Calculated properties

formula	space group	system	functional	compression modulus [GPa]
CsIn4I5	No. 166	-	DFT-HSE06	13
SrPbSSe	No. 160	in the unit cell of SrCaSSe	DFT-PBEsol	70
ScNi4Zn2	No. 139	-	DFT-r2SCAN	154
Pd2PtCu5	No. 139	-	DFT-r2SCAN	181
KAu(NO3)4	No. 14	-	DFT-r2SCAN	11
Ga2TeS4	No. 12	-	SevenNet-0+D3(BJ) (machine-learned potential)	18
beta-ferrous sulphate	-	-	r2SCAN+U	76
Ag4Ni3O8	No. 12	-	r2SCAN+U	130
Ba10Sr6La4Cu5O10N10	No. 71	-	DFT-PBEsol	75
Sr3HgHf2Zr2O12	No. 148	-	DFT-r2SCAN	170
InYAuAg	No. 216	-	PET-OMAD-S (machine-learned potential)	91
TiVO3	No. 148	-	DFT-r2SCAN	205
Y3Mg3Ir2Pd	No. 189	-	DFT-r2SCAN	91
Zn2Hg2SSe2Te	No. 38	-	Stillinger-Weber (force field)	65
MgZnAl	No. 63	-	DFT-PBEsol	60
Cd2ZnS2Te	No. 44	-	DFT-PBEsol	57